{"formula": "ScInSe3", "sg": "Cmc21", "xc": "r2SCAN+rVV10 shifted to the HSE06 gap", "refractive index along the a axis at 589 nm": 3.68, "refractive index n_b at 589 nm": 3.09, "refractive index along the c axis at 589 nm": 3.56}
{"formula": "W2Rh5Pt", "sg": "Amm2", "xc": "r²SCAN", "ε_2 at 0.5 eV excluding the intraband (Drude) term": 63, "ε_2 at 0.75 eV excluding the intraband (Drude) term": 45, "ε_2 at 1 eV excluding the intraband (Drude) term": 40, "ε_2 at 1.25 eV excluding the intraband (Drude) term": 34, "ε_2 at 1.5 eV excluding the intraband (Drude) term": 39, "ε_2 at 2 eV excluding the intraband (Drude) term": 46}
{"formula": "monoclinic MnAlTi5TaO16", "sg": "P2", "xc": "r2SCAN+U", "V/N [Å³ per atom]": 10}
{"formula": "CaNb2O6", "sg": "Pbcn", "xc": "HSE", "calculated E_gap [eV]": 5.5}
{"formula": "V6MoIr", "sg": "Amm2", "xc": "r²SCAN", "remark": "metallic, and in good metals electrons carry most of the heat", "B/G ratio": 3.16, "longitudinal wave speed c_L [km/s]": 6.05, "S-wave velocity V_S [km/s]": 2.85, "average sound speed v_avg [km/s]": 3.21, "Debye temperature [K]": 402, "κ_L,min [W/m·K]": 1.2}
{"formula": "Mg6HgPb2", "sg": "P-62m", "xc": "r²SCAN", "Fermi-level density of states [per eV per atom]": 0.20}
{"formula": "La2Zn5Sn3", "sg": "P-4m2", "xc": "PET-OMat-S (machine-learned potential)", "enthalpy of formation [eV per atom]": -0.3}
{"formula": "rhombohedral EuPdAu4 intermetallic", "sg": "R3m", "xc": "r²SCAN", "site-resolved magnetic moment (Eu) [μ_B]": 6.76}